{"compound": "zinc-blende SiGe", "space_group": "F-43m", "method": "OFR2", "conventional cell volume [Å³]": 168.9, "number of atoms in the cell": 8}
{"compound": "Pd₅SnSi", "space_group": "P4/mmm, #123", "method": "LDA", "conventional cell volume (7 atoms) [Å³]": 105.4}
{"compound": "Cr₂Sn", "space_group": "I4/mmm, #139", "method": "PET-OMat-S (machine-learned potential)", "conventional cell volume (Z = 2) [Å³]": 88.31, "volume per atom [Å³]": 14.72}
{"compound": "ZrCuBi", "space_group": "P4/nmm, #129", "method": "rev-vdW-DF2", "conventional cell volume (Z = 2) [Å³]": 129.7}
{"compound": "Sr₃ZnN₂O", "space_group": "P4/mmm, #123", "method": "revM06", "conventional cell volume (Z = 1) [Å³]": 130.7}
{"compound": "MnFePd₃Ni₃", "space_group": "P-4m2, #115", "method": "SevenNet-l3i5 (machine-learned potential)", "conventional cell volume [Å³]": 105.0, "number of formula units Z": 1, "volume per atom [Å³]": 13.12}
{"compound": "Pb₄S₃", "space_group": "R-3m, #166", "method": "PET-OMat-S (machine-learned potential)", "conventional cell volume (hexagonal axes) [Å³]": 592.1, "number of atoms in the cell": 21}
{"compound": "KPb2InCl6", "space_group": "R3", "method": "r2SCAN+rVV10", "conventional cell volume (hexagonal axes, 30 atoms) [Å³]": 918.9}
{"compound": "ZrWTi₂Ge₄", "space_group": "I-4m2, #119", "method": "PET-MAD-S 1.6 (machine-learned potential)", "conventional cell volume (16 atoms) [Å³]": 282.7}
{"compound": "CdLaYO4", "space_group": "I4mm", "method": "PBE", "conventional cell volume [Å³]": 217.4, "number of formula units Z": 2}
{"compound": "Y₂AlSi₂", "space_group": "P4/mbm, #127", "method": "r2SCAN", "conventional cell volume [Å³]": 202.5, "number of formula units Z": 2}
{"compound": "TiNb₂Mo₄", "space_group": "R3m, #160", "method": "r2SCAN", "conventional cell volume (hexagonal axes) [Å³]": 354.5, "number of atoms in the cell": 21}